Computed values

compound	space group	case	theory	result
Fr5BiH2	I4/mcm	-	r2SCAN+rVV10	V/N 44.0 Å³ per atom
PuNTe	P4/nmm	+3% biaxial strain in the (001) plane	DFT (r2SCAN)	magnetization M 1.14 μ_B/atom
TlRbSe	F-43m	-	hybrid DFT (HSE06)	theoretical electronic band gap 1.89 eV
ferroelectric orthorhombic HfO2	-	oxygen vacancy next to a titanium dopant on a hafnium site	hybrid DFT (HSE06)	pair binding energy for Fermi level in the middle of the gap (positive = bound) 0.68 eV; pair binding energy for neutral defects (positive = bound) 0.69 eV
NaAgN2O4	Fdd2	(100) surface, 7.7 Å film	hybrid DFT (HSE06)	theoretical lowest direct bandgap 3.815 eV
lanthanum chromium oxide LaCrO4	I41/amd	-	r2SCAN+U	TN 22 K; MFA critical temperature Tc 32 K; Curie–Weiss θ -39 K; width of the magnon spectrum 16 meV; maximum magnon velocity v_max 6.7 km s⁻¹
WNi3 intermetallic	P63/mmc	(11-20)-plane biaxial strain: +3.6%, cell clamped out of plane	DFT (PBEsol)	density of states within about 0.2 eV of the Fermi energy 0.930 states/eV per atom; E(ε) − E(0) 50.18 meV per atom; average in-plane stress (tensile positive) 18.06 GPa
calcium tin arsenide CaSnAs	P4/nmm	-	r2SCAN+rVV10	ρλ product along the least favorable axis 70.7 ×10⁻¹⁶ Ω m²